crystal; symmetry; method; result
GeNb2Se6; C2/m; r2SCAN+rVV10; "Nb quadrupolar coupling constant CQ (absolute value) 33.9 MHz; frequency of the uppermost Nb NQR line 5.43 MHz"
LaMgSi3; Cmcm; r2SCAN; "Mg quadrupolar coupling constant CQ (absolute value) 4.54 MHz; frequency of the uppermost Mg NQR line 1.33 MHz"
BaMgAg; P-62m; r2SCAN; "Mg quadrupolar coupling constant CQ (absolute value) 3.14 MHz; frequency of the uppermost Mg NQR line 0.844 MHz"
K2Li2TiS4; P42/mcm; r2SCAN; "Li quadrupolar coupling constant CQ (absolute value) 0.049 MHz; frequency of the uppermost Li NQR line 0.026 MHz; electric field gradient Vzz at Ti 0.008 ×10²¹ V/m²; asymmetry parameter of the electric field gradient at Ti 0.00; Ti quadrupolar coupling constant CQ (absolute value) 0.049 MHz; frequency of the uppermost Ti NQR line 0.011 MHz"